Within r2SCAN, the 121Sb Mössbauer spectrum of Pd9SnSb2 [P4/mmm] is found to have an isomer shift against InSb (Sb) of 0.53 mm/s, a quadrupole coupling (Sb) of -0.67 mm/s, a field gradient Vzz (Sb) of 1.52 ×10²¹ V/m² and a field gradient's asymmetry (Sb) of 0.00.
Within r²SCAN+rVV10 shifted to the HSE06 gap, Rb2PmDySe4 [P2/m] is found to have a refractive index at 589 nm (perpendicular to the ab plane) of 2.32, a refractive index at 589 nm (along b) of 2.48 and a refractive index at 589 nm (along a) of 2.49.
Within r2SCAN, ScZr₃Sb₂ [I4mm, No. 107] is found to have a states at the Fermi level per eV per atom of its element (Sc 3d) of 0.77, a states at the Fermi level per eV per atom of its element (Zr 4d) of 1.22, a states at the Fermi level per eV per atom of its element (Sb 5s) of 0.012 and a states at the Fermi level per eV per atom of its element (Sb 5p) of 0.10.
Within r2SCAN, calcite-type zinc(II) carbonate (at 600 K) is found to have a frequency below which heat is carried (50%) of 97 cm-1 and a frequency below which heat is carried (90%) of 306 cm-1.
Within vdW-DF, a (112̄0)-oriented ScAgSn surface [P6̄m2, No. 187] (9.3 Å film) is found to have a density of states within about 0.2 eV of the Fermi level of 0.835 states/eV per atom.
Ra₂PdO₃ [Immm, No. 71] was studied in HSE06, where its calculated widest gap near the Fermi level equals 1.453 eV and its calculated gap between filled and empty levels equals 1.453 eV.
Within r2SCAN, Ca₃CuAg [P2₁/m, No. 11] is found to have a volume of 28 Å³ per atom.
Within r²SCAN+U, AgMn₃O₈ [C2/m, No. 12] is found to have a formation energy of -1.2 eV per atom.
Within PBEsol, K₂Li₂ThO₄ [C2/m, No. 12] (-0.75% biaxial strain in the (001) plane) is found to have an energy relative to the unstrained cell of 0.604 meV/atom and a mean in-plane stress, positive in tension of -0.801 GPa.
Within r²SCAN+rVV10 shifted to the HSE06 gap, C₁₃H₁₀BrNO [P1̄, No. 2] is found to have a refractive index at long wavelengths of 1.86, an electronic permittivity of 3.47, a refractive index at 589 nm of 1.93, a birefringence at long wavelengths of 0.473, a birefringence at 589 nm of 0.555 and a Abbe number of 17.
Within HSE06, a (101̄0)-oriented TiCu₂Al surface [P6₃/mmc, No. 194] (7.1 Å film) is found to have a calculated band gap of 0.0 eV.
Within r²SCAN with HSE06 band edges, In3GaN4 [Cm] is found to have a p type limit above valence band of 0.49 eV and a n type limit below conduction band of -2.31 eV.
Within r²SCAN+rVV10, Na3AlSb2 [Ibam] is found to have a field gradient Vzz (Al) of -0.49 ×10²¹ V/m², a field gradient's asymmetry (Al) of 0.99, a quadrupole coupling size (Al) of 1.72 MHz, a highest NQR line (Al) of 0.457 MHz, a field gradient Vzz (Sb) of -15.0 ×10²¹ V/m² and a field gradient's asymmetry (Sb) of 0.05.
Within r²SCAN+U, SrMg₁₄MnO₁₆ [Pmmm, No. 47] is found to have an energy above hull of 111 meV/atom and a density of 3.81 g/cm³.
Within r2SCAN, Bi₃O₃S [R3̄, No. 148] is found to have a colour CIELAB (L*) of 53, a colour CIELAB (a*) of -5, a colour CIELAB (b*) of -8 and a colour CIELAB (C*) of 9.
V_Zn in HgZn₃Se₄ [Pmn2₁, No. 31] (site 2a at 0 0.83 0.49) was studied in HSE06, where its transition level above valence band (+2/0) equals 0.19 eV, its transition level below conduction band (+2/0) equals 1.51 eV, its transition level above valence band (0/-2) equals 0.73 eV and its transition level below conduction band (0/-2) equals 0.96 eV.
Dy₆Zn₂₃ [Fm3̄m, No. 225] was studied in r2SCAN, where its absorption of a small sphere in water (400 to 700 nm) equals 12 μm²/μm³ and its absorption of a small sphere in water (700 to 1350 nm) equals 3.7 μm²/μm³.
Within r2SCAN, Zr5PtSb3 [P63/mcm] is found to have a volume of 21 Å³ per atom.
Within r²SCAN with HSE06 band edges, interstitial F in Cs2ZrF6 [P-3m1] (in the growth that favours it most) is found to have a formation energy with Fermi level at valence band top (charge +1) of 0.28 eV, a formation energy with Fermi level at valence band top (charge 0) of 0.29 eV and a formation energy with Fermi level at valence band top (charge -1) of 4.49 eV.
Nb2W2CN2 [C2] (C2 order) was studied in r2SCAN, where its density equals 12.13 g/cm³, its mean distance to the nearest neighbour equals 2.140 Å, its lattice constant a equals 6.134 Å, its lattice constant b equals 8.670 Å, its lattice constant c equals 6.109 Å and its β of the conventional cell equals 90.34 °.
NbPdPt₆ [Fmmm, No. 69] was studied in r2SCAN, where its unscreened plasma energy of free electrons equals 3.98 eV, its least unscreened plasma energy over polarisations equals 3.22 eV, its plasmonic quality −ε1/ε2 at 633 nm equals 0.32, its sunlight absorbed by an opaque piece equals 30 %, its daylight through a 10 nm film equals 14 % and its width of hyperbolic range equals 0.00 eV.
Ni2ZrO4 [Pc] was studied in r²SCAN+U, where its formation energy equals -2.3 eV per atom.
F_O in Ti₃Sn₇O₂₀ [Cmmm, No. 65] (site 8o at 0.2 0 0.3, in the growth that favours it most) was studied in r²SCAN with HSE06 band edges (remark: further charges may be stable), where its formation energy with Fermi level at valence band top (charge +1) equals -2.56 eV and its formation energy with Fermi level at valence band top (charge 0) equals 0.63 eV.
calcium dioxide [Immm, No. 71] was studied in r2SCAN, where its longest distance from Ca to its first shell of neighbours equals 2.412 Å.